DFT results

## ordered In0.5Al0.5P (space group No. 115), P antisite on the In site (P_{In})
DFT-HSE06 results
(+/2+) thermodynamic transition level above the valence band edge: 1.08 eV
(+/2+) thermodynamic transition level below the conduction band edge: 1.19 eV
(0/+) thermodynamic transition level above the valence band edge: 1.35 eV
(0/+) thermodynamic transition level below the conduction band edge: 0.92 eV
(-/0) thermodynamic transition level above the valence band edge: 1.79 eV
(-/0) thermodynamic transition level below the conduction band edge: 0.48 eV